MgNiF₅ (C2/c)
functional: HSE06
maximum magnitude of the atomic-sphere moment μ(Ni): 0.85 μ_B